Computed values

Na3In5F12 [Im-3], start: PBEsol by G₀W₀@PBEsol => G0W0 quasiparticle weight at the Fermi level (PBEsol starting point) 0.59, quasiparticle band narrowing at the Fermi energy (G₀W₀ on top of PBEsol) -5 %, occupied bandwidth from G₀W₀ on top of PBEsol 1.65 eV